Simulation summary

r2SCAN gives C16H13NO3S2 (space group #4) a r²SCAN energy gap without spin-orbit interaction of 2.70 eV. PBEsol gives the (010) surface of Mg3Au6In (space group P21/m) a surface formation energy of 0.87 J/m^2. r2SCAN + spin-orbit coupling gives Pt2IrNi (space group #160) an iridium orbital moment m_orb for S ∥ c of -0.019 Bohr magnetons and a local orbital moment on Ir for spin quantisation along the a axis of -0.018 Bohr magnetons. PET-OMat-S (machine-learned potential) gives RhPt5 (space group P4/mmm) (+4.5% biaxial strain in the (001) plane) a mean atomic volume of 15.6 A^3/atom. r2SCAN gives Mg6Ge2Si (space group Immm) an energy separation between the two highest valence bands of 0.00 eV. HSE06 gives CaBa5Te6 (space group #12) a calculated minimum direct energy gap of 2.69 eV, a calculated electronic band gap E_g with SOC included of 1.98 eV and a calculated spin-orbit-corrected direct band-gap energy of 2.47 eV. r2SCAN gives TaGdSi (space group #129) a largest atomic magnetic moment of 7.27 Bohr magnetons, a J_s of 1.42 T, an abs((N_↑ − N_↓)/(N_↑ + N_↓)) at E_F of 36 % and a lowest energy among non-FM spin configurations, referenced to FM of 19 meV per magnetic atom. PBE0 gives V3BiPb3O12 (space group #9) a calculated minimum direct energy gap of 4.71 eV.